Simulation summary

According to DFT-r2SCAN, the Zr-Co-Ga compound ZrCo2Ga3 [P6/mmm] has a bare Drude plasma energy of 2.05 eV, a minimum Drude plasma frequency over polarization directions of 1.62 eV, a ħω of the lowest plasmon of 16.34 eV, a total solar absorptance of an opaque surface of 47 %, a fraction of daylight transmitted by a 10-nm-thick film of 29 % and a spectral extent of optical hyperbolicity of 0.00 eV.